First-principles data

| Crystal | Symmetry | Case | Method | Remark | Result |
|---|---|---|---|---|---|
| YSr<sub>5</sub>Se<sub>6</sub> | C2/m | - | r²SCAN+rVV10 | - | field gradient Vzz (Y) 0.11 ×10²¹ V/m²; field gradient's asymmetry (Y) 0.56 |
| ScB<sub>3</sub> | Pmma | - | r2SCAN meta-GGA | - | density 3.44 g/cm³; energy above competing phases 62 meV/atom; cohesive energy 6.27 eV/atom; states at Fermi level 0.18 per eV per atom |
| PdRb<sub>2</sub>AsP | P2<sub>1</sub>/m | -2.4% biaxial strain in the (001) plane | PET-MAD-S 1.6 (machine-learned potential) | - | energy relative to the unstrained cell 2.959 meV/atom; mean in-plane stress, positive in tension -0.627 GPa |
| Al<sub>7</sub>Zn<sub>2</sub>La<sub>3</sub> | R-3m | - | r2SCAN meta-GGA | metallic, and in good metals electrons carry most of the heat | bulk over shear modulus 1.34; longitudinal sound speed 5.56 km/s; transverse sound speed 3.40 km/s; mean sound speed 3.75 km/s; Debye temperature 407 K; minimum lattice thermal conductivity 0.91 W/(m K) |